According to HSE06+SOC, InAs/In0.1875Al0.8125As0.5Sb0.5 on InAs(001) has an electron barrier from the first layer into the second of 1.177 eV, a calculated first layer's gap of 0.300 eV and a calculated second layer's gap of 1.430 eV.

At the HSE06+SOC level, Ge/In0.5Al0.1875Ga0.3125P on Ge(110) (remark: this method failed a lab check: barrier for electrons) shows an electron barrier from the first layer into the second of 0.306 eV.

At the a dielectric-dependent hybrid+SOC level, the PbSnO3/Y0.5La0.5ScO3 interface grown on Y0.5La0.5ScO3(001) (remark: this method failed a lab check: barrier for electrons) shows an electron barrier from the first layer into the second of 2.752 eV.

At the HSE06+SOC level, the Ge/In0.4375Al0.0625Ga0.5P interface grown on GaAs(110) (remark: this method failed a lab check: barrier for electrons) shows an electron barrier from the first layer into the second of 0.307 eV.

At the a dielectric-dependent hybrid+SOC level, the Pb0.5Ca0.5TiO3/YScO3 interface grown on KTaO3(001) (remark: this method failed a lab check: barrier for electrons) shows an electron barrier from the first layer into the second of 2.908 eV.

According to HSE06+SOC, the GaAs/ZnSe interface grown on Ge(110) (remark: this method failed a lab check: barrier for electrons) has an electron barrier from the first layer into the second of 0.0566 eV. Experiment gives the interface of GaAs with ZnSe a conduction band offset of 0.05 eV (ZnSe's edge is the higher, (100) face, crystalline ZnSe on GaAs(100), photoemission).

At the HSE06+SOC level, the In0.625Al0.375As0.5625P0.4375/In0.75Ga0.25As0.375P0.625 interface grown on InP0.9375Sb0.0625(001) shows an electron barrier from the first layer into the second of -0.353 eV, a hole barrier from the first layer into the second of -0.123 eV, a calculated first layer's gap of 1.440 eV and a calculated second layer's gap of 0.963 eV.

At the HSE06+SOC level, the GaSb0.6875As0.3125/Al0.375In0.625As interface grown on InP(110) shows an electron barrier from the first layer into the second of -0.281 eV, a hole barrier from the first layer into the second of 0.749 eV, a calculated first layer's gap of 0.693 eV and a calculated second layer's gap of 1.162 eV.

According to HSE06+SOC, the Al0.1875In0.8125P/GaP0.375As0.625 interface grown on AlAs(001) has an electron barrier from the first layer into the second of 0.074 eV, a hole barrier from the first layer into the second of -0.377 eV, a calculated first layer's gap of 1.870 eV and a calculated second layer's gap of 1.567 eV.

According to HSE06+SOC, the Al0.125In0.875As/Ga0.5625Al0.4375Sb interface grown on InAs(001) has an electron barrier from the first layer into the second of 1.099 eV, a hole barrier from the first layer into the second of -0.472 eV, a calculated first layer's gap of 0.487 eV and a calculated second layer's gap of 1.113 eV.

According to HSE06+SOC, the Ge0.71875Si0.28125/Ge interface grown on Ge0.90625Sn0.09375(001) has an electron barrier from the first layer into the second of 0.118 eV, a hole barrier from the first layer into the second of -0.144 eV, a calculated first layer's gap of 0.533 eV and a calculated second layer's gap of 0.506 eV.

At the HSE06+SOC level, Si0.28125Ge0.71875/Si0.03125Ge0.96875 on Ge(001) shows an electron barrier from the first layer into the second of 0.110 eV, a hole barrier from the first layer into the second of -0.151 eV, a calculated first layer's gap of 0.774 eV and a calculated second layer's gap of 0.733 eV.

According to HSE06+SOC, the Cd0.5625Hg0.4375S/MgSe interface grown on InP(001) has an electron barrier from the first layer into the second of 1.739 eV, a hole barrier from the first layer into the second of 0.517 eV, a calculated first layer's gap of 1.268 eV and a calculated second layer's gap of 3.524 eV.

According to HSE06+SOC, the Zn0.6875Mg0.3125S0.625Te0.375/Cd0.5625Zn0.4375S interface grown on GaAs(001) has an electron barrier from the first layer into the second of -0.713 eV, a hole barrier from the first layer into the second of 1.069 eV, a calculated first layer's gap of 2.154 eV and a calculated second layer's gap of 2.510 eV.

At the HSE06+SOC level, the Al0.1875In0.8125Sb/Al0.8125In0.1875Sb interface grown on In0.75Ga0.25Sb(001) shows an electron barrier from the first layer into the second of 0.500 eV, a hole barrier from the first layer into the second of 0.176 eV, a calculated first layer's gap of 0.430 eV and a calculated second layer's gap of 1.107 eV.

At the HSE06+SOC level, AlAs0.25Sb0.75/Hg0.4375Cd0.5625S0.6875Te0.3125 on InAs(110) (remark: this method failed a lab check: barrier for electrons) shows an electron barrier from the first layer into the second of -1.35 eV.